Simulation summary

BEEF-vdW predicts that HfZrNi<sub>2</sub>Au (space group Cmmm) has a unit-cell volume of 331.3 Å³, a number of formula units Z of 4 and a volume per atom of 16.57 Å³. HSE gives SrCo<sub>2</sub>As<sub>2</sub> (space group I4/mmm) (remark: doubtful: it relaxed to a cell whose proportions differ from the given one's by over 8%) a unit-cell volume of 175.0 Å³, a number of formula units Z of 2 and a volume per atom of 17.50 Å³. r²SCAN gives CaMgCo<sub>2</sub>Si<sub>2</sub> (space group P-3m1) a unit-cell volume of 96.50 Å³ and a number of formula units Z of 1. SevenNet-l3i5 (machine-learned potential) predicts that Cd4SSeTe2 (space group P4/mmm, #123) has a unit-cell volume (8 atoms) of 205.3 Å³ and a volume per atom of 25.66 Å³.